DFT results

compound  symmetry  functional  remark  net magnetic moment per formula unit [μB]
K2NaCoCl6  C2/m  r2SCAN+rVV10  -  0.00
AgCuCdSnSe4  I-4  DFT-HSE06  -  0.00
Zr4NiPt  I422  DFT-r2SCAN  -  0.00
SrMo6Se5S  Pm  r2SCAN+rVV10  -  0.00
Ba3Nb6Si4O26  P31m  DFT-r2SCAN  -  0.00
Co5Ni4Pt4  I4/m  DFT-r2SCAN  -  14.41
GaAlTe2  Cm  r2SCAN+rVV10  -  0.00
Fe4Pt3Mn  Pmmm  DFT-r2SCAN  another spin order may be lower  17.36
Lu3Zr2Bi3  P6_3/mcm  r2SCAN+rVV10  -  0.00
Au2MnAl  Fm-3m  DFT-r2SCAN  -  4.11
YMoGe  P4/nmm  DFT-r2SCAN  -  0.39
Sc2NbB6  P6/mmm  DFT-r2SCAN  -  0.00
Na2ZrTeO6  R3  DFT-r2SCAN  -  0.00
Co3Pt2Ni2  I4/mmm  DFT-PBE  another spin order may be lower  7.14
rubidium tetraperoxoniobate  I-42m  DFT-r2SCAN  -  0.00
B2 MnAu  -  LDA (VWN)  -  0.00
Cs2KSb  F-43m  DFT-r2SCAN  -  0.00
monoclinic europium orthoniobate  -  DFT-r2SCAN  the magnetic order is undecided  6.0
Sc2Ni3Pt3  Pmmm  DFT-r2SCAN  -  1.30
Li4In7AlGe4Sb4  P2  r2SCAN+rVV10  -  0.00
PbSb2O6-type calcium metaantimonate  -  DFT-HSE06  -  0.00
CaAg2Al3  P6/mmm  DFT-r2SCAN  -  0.00
Sr2BiInS5  Cmc2_1  r2SCAN+rVV10  -  0.00
Sr7Au3  P6_3mc  DFT-r2SCAN  -  0.00
Cs2SnSe3  C2/m  r2SCAN+rVV10  -  0.00
CaRhO4  Pbcn  DFT-r2SCAN  -  3.0
K2Na4RaBa2O6  P-3m1  r2SCAN+rVV10  -  0.00
KTiO2  I-4  r2SCAN+U  -  1.0
YPd3Al2  Imma  r2SCAN+rVV10  -  0.00
Sm2MnAlO6  P2_1/c  r2SCAN+U  4f moments left out  0.00
K2Pu3O8(SeO3)2  P-1  r2SCAN+U  -  6.00
Cr3ReO7F  Amm2  DFT-r2SCAN  -  0.00